First-principles data

Sr2Co2N3 (P-4m2) by DFT (r2SCAN) → volume 15.3 Å³ per atom
PuMnCdO₆ (No. 163) by r2SCAN+U → magnetic moment per atom 0.56 Bohr magnetons per atom
Er5Pd2In4 (Pbam) by DFT (r2SCAN) → Er 5d contribution to N(E_F) in states per eV per Er atom 0.74, Pd 4d contribution to N(E_F) in states per eV per Pd atom 0.11, In 5s contribution to N(E_F) in states per eV per In atom 0.031, In 5p contribution to N(E_F) in states per eV per In atom 0.36
TlKRb₂Cl₄ (No. 10) by revTPSS → calculated E_g 4.32 eV
hafnon (HfSiO₄), complex formed by a P atom occupying a Si lattice site and an Al atom occupying a Si lattice site by DFT (r2SCAN) (remark: Al_Si–P_Si(-4) has rearranged away from the named sites; some electrons of Al_Si–P_Si(-4) may be the host's own; some electrons of P_Si(-3) may be the host's own) → pair binding energy for Al_{Si}⁻ + P_{Si}³⁻ ⇌ (Al_{Si}-P_{Si})⁴⁻ (> 0 is attractive) -0.70 eV
ordered BeGeAs₁.₅P₀.₅ (No. 5) by r2SCAN + spin-orbit coupling (remark: The undoped crystal's own electrons and holes change the coefficient by 10 μV/K or more up to 10¹⁸ per cm³ at 900 K, and the second set's often at heavier doping and lower temperature too. Those values hang on the gap, and on giving electrons and holes the same relaxation time. r2SCAN usually makes a gap too narrow. HSE06 gives these bands a gap of 1.24 eV) → Seebeck coefficient S of the undoped material at 600 K 57 uV/K, Seebeck coefficient S of the undoped material at 900 K 56 uV/K
Fd-3m TiW(110) [bcc (110)] on P21/c Ba2TiO4(10-1) by r2SCAN+rVV10 → d_min (film–substrate) 2.01 Å, interface dipole barrier 3.10 eV
Y-124 (Cu₄YBa₂O₈) by DFT (r2SCAN) → ρ 6.15 g/cm3, energy above the lowest-energy combination of other phases -9 meV atom⁻¹, atomisation energy per atom 5.00 eV per atom, electronic DOS g(E_F) 0.15 per eV per atom [measured: density 6.1 g/cm³]
Mg2Mn3O8 (C2/m) by r2SCAN+U → elastic constant C44 106 GPa, elastic constant C55 51.0 GPa, elastic constant C66 38.2 GPa, elastic constant C15 24.4 GPa, elastic constant C25 -12.1 GPa, elastic constant C35 -74.2 GPa
Ag₂Rb₂F₇ (No. 2) by r2SCAN shifted to the HSE06 gap → energy at which direct absorption first reaches 10 per micrometre 1.23 eV
Y7PdBr12 (R-3) by r2SCAN+rVV10 → volume 30.4 Å³ per atom
AlLaTe₂ (No. 6), ε_[001] = -1.2%, uniaxial by hybrid DFT (HSE06) → lowest zone-centre optic mode frequency (negative when imaginary) 76.56 cm⁻¹